{"compound": "titanium aluminum carbide (Ti5Al2C3)", "space_group": "R-3m, #166", "method": "r2SCAN", "plasma energy (a) [eV]": 4.1, "plasma energy (c) [eV]": 1.5}
{"compound": "Ti4CN", "space_group": "P21/c, #14", "method": "r2SCAN", "plasma energy [eV]": 3.5, "root mean square Fermi speed [×10⁶ m/s]": 0.33, "states of both spins at Fermi level [per eV per atom]": 0.53, "electron phonon coupling lambda": 0.35, "transport electron phonon coupling": 0.36, "phonon energy below which half of the transport coupling lies [meV]": 31}
{"compound": "La2NiPt3Si4", "space_group": "P-4m2", "method": "r2SCAN", "plasma energy (a) [eV]": 5.0, "plasma energy (c) [eV]": 2.4}
{"compound": "intermetallic Hf2Au", "space_group": "I4/mmm, #139", "method": "PBEsol+SOC", "plasma energy (a) [eV]": 3.8, "plasma energy (c) [eV]": 3.4}
{"compound": "Cu2AlS3", "space_group": "Imm2", "method": "r2SCAN", "plasma energy [eV]": 2.5, "root mean square Fermi speed [×10⁶ m/s]": 0.28, "coupling weighted logarithmic mean phonon energy [meV]": 16, "coupling weighted root mean square phonon energy [meV]": 26, "lambda times mean square phonon energy [meV²]": 170, "phonon energy below which half of lambda lies [meV]": 14}
{"compound": "SrPtIn2", "space_group": "Cmcm", "method": "PBEsol+SOC", "plasma energy [eV]": 4.0, "root mean square Fermi speed [×10⁶ m/s]": 0.58, "coupling weighted logarithmic mean phonon energy [meV]": 10, "coupling weighted root mean square phonon energy [meV]": 12, "lambda times mean square phonon energy [meV²]": 44, "phonon energy below which half of lambda lies [meV]": 11}
{"compound": "intermetallic Sc2Zn5Al", "space_group": "Amm2, #38", "method": "r2SCAN", "plasma energy [eV]": 4.6, "root mean square Fermi speed [×10⁶ m/s]": 0.55, "states of both spins at Fermi level [per eV per atom]": 0.43, "electron phonon coupling lambda": 0.40, "transport electron phonon coupling": 0.41, "phonon energy below which half of the transport coupling lies [meV]": 15}
{"compound": "CrB-type niobium monoboride", "space_group": "Cmcm, #63", "method": "r2SCAN", "plasma energy (a) [eV]": 4.2, "plasma energy (b) [eV]": 5.2, "plasma energy (c) [eV]": 5.3}
{"compound": "intermetallic Nb3Ru", "space_group": "Pm-3n, #223", "method": "r2SCAN", "plasma energy [eV]": 4.8, "root mean square Fermi speed [×10⁶ m/s]": 0.43, "states of both spins at Fermi level [per eV per atom]": 0.81, "electron phonon coupling lambda": 0.53, "transport electron phonon coupling": 0.56, "phonon energy below which half of the transport coupling lies [meV]": 20}
{"compound": "iridium monoboride (IrB)", "space_group": "Cmcm, #63", "method": "PBEsol+SOC", "plasma energy [eV]": 3.4, "root mean square Fermi speed [×10⁶ m/s]": 0.66, "coupling weighted logarithmic mean phonon energy [meV]": 16, "coupling weighted root mean square phonon energy [meV]": 34, "lambda times mean square phonon energy [meV²]": 170, "phonon energy below which half of lambda lies [meV]": 13}
{"compound": "Rh3Si4", "space_group": "Pnma", "method": "PBEsol", "plasma energy (a) [eV]": 1.9, "plasma energy (b) [eV]": 4.3, "plasma energy (c) [eV]": 2.9}
{"compound": "Nb7B4C4", "space_group": "Immm, #71", "method": "r2SCAN", "plasma energy [eV]": 3.8, "root mean square Fermi speed [×10⁶ m/s]": 0.57, "coupling weighted logarithmic mean phonon energy [meV]": 29, "coupling weighted root mean square phonon energy [meV]": 41, "lambda times mean square phonon energy [meV²]": 670, "phonon energy below which half of lambda lies [meV]": 25}
{"compound": "Pd3S", "space_group": "Cmcm", "method": "r2SCAN", "plasma energy [eV]": 2.8, "root mean square Fermi speed [×10⁶ m/s]": 0.46, "coupling weighted logarithmic mean phonon energy [meV]": 13, "coupling weighted root mean square phonon energy [meV]": 19, "lambda times mean square phonon energy [meV²]": 72, "phonon energy below which half of lambda lies [meV]": 13}
{"compound": "intermetallic TbPtIn", "space_group": "P-62m, #189", "method": "r2SCAN", "plasma energy (a) [eV]": 3.1, "plasma energy (c) [eV]": 5.0}
{"compound": "PtSbS", "space_group": "P213", "method": "r2SCAN", "plasma energy [eV]": 2.6, "root mean square Fermi speed [×10⁶ m/s]": 0.31, "states of both spins at Fermi level [per eV per atom]": 0.54, "electron phonon coupling lambda": 0.61, "transport electron phonon coupling": 0.59, "phonon energy below which half of the transport coupling lies [meV]": 15}
{"compound": "intermetallic Ta5Mo4Mn", "space_group": "P4/mmm, #123", "method": "r2SCAN", "plasma energy (a) [eV]": 7.1, "plasma energy (c) [eV]": 5.9}
{"compound": "YNi2P2", "space_group": "I4/mmm", "method": "r2SCAN", "plasma energy [eV]": 4.2, "root mean square Fermi speed [×10⁶ m/s]": 0.54, "states of both spins at Fermi level [per eV per atom]": 0.32, "electron phonon coupling lambda": 0.28, "transport electron phonon coupling": 0.31, "phonon energy below which half of the transport coupling lies [meV]": 19}
{"compound": "ZrCuGeAs", "space_group": "P4/nmm, #129", "method": "r2SCAN", "plasma energy [eV]": 3.1, "root mean square Fermi speed [×10⁶ m/s]": 0.70, "coupling weighted logarithmic mean phonon energy [meV]": 21, "coupling weighted root mean square phonon energy [meV]": 23, "lambda times mean square phonon energy [meV²]": 76, "phonon energy below which half of lambda lies [meV]": 24}
{"compound": "CaBe2Ge2", "space_group": "P4/nmm", "method": "r2SCAN", "plasma energy [eV]": 5.4, "root mean square Fermi speed [×10⁶ m/s]": 1.16, "states of both spins at Fermi level [per eV per atom]": 0.13, "electron phonon coupling lambda": 0.27, "transport electron phonon coupling": 0.33, "phonon energy below which half of the transport coupling lies [meV]": 19}
{"compound": "lanthanum platinum selenide (La5PtSe4)", "space_group": "I4/mmm, #139", "method": "r2SCAN", "plasma energy (a) [eV]": 3.3, "plasma energy (c) [eV]": 2.4}
{"compound": "InTi4N3", "space_group": "P63/mmc", "method": "r2SCAN", "plasma energy [eV]": 1.7, "root mean square Fermi speed [×10⁶ m/s]": 0.24, "coupling weighted logarithmic mean phonon energy [meV]": 33, "coupling weighted root mean square phonon energy [meV]": 41, "lambda times mean square phonon energy [meV²]": 320, "phonon energy below which half of lambda lies [meV]": 32}
{"compound": "Nb4GaC2", "space_group": "R-3m", "method": "r2SCAN", "plasma energy (a) [eV]": 4.4, "plasma energy (c) [eV]": 4.5}
{"compound": "intermetallic Cu2HfIn", "space_group": "Fm-3m, #225", "method": "PBEsol+SOC", "plasma energy [eV]": 5.5, "root mean square Fermi speed [×10⁶ m/s]": 0.75, "states of both spins at Fermi level [per eV per atom]": 0.32, "electron phonon coupling lambda": 0.29, "transport electron phonon coupling": 0.33, "phonon energy below which half of the transport coupling lies [meV]": 10}
{"compound": "Sc5AsS4", "space_group": "Immm, #71", "method": "r2SCAN", "plasma energy [eV]": 5.4, "root mean square Fermi speed [×10⁶ m/s]": 0.66, "coupling weighted logarithmic mean phonon energy [meV]": 18, "coupling weighted root mean square phonon energy [meV]": 21, "lambda times mean square phonon energy [meV²]": 280, "phonon energy below which half of lambda lies [meV]": 17}
{"compound": "intermetallic MgZrBi", "space_group": "P4/nmm, #129", "method": "PBEsol+SOC", "plasma energy [eV]": 2.8, "root mean square Fermi speed [×10⁶ m/s]": 0.54, "states of both spins at Fermi level [per eV per atom]": 0.24, "electron phonon coupling lambda": 0.10, "transport electron phonon coupling": 0.11, "phonon energy below which half of the transport coupling lies [meV]": 19}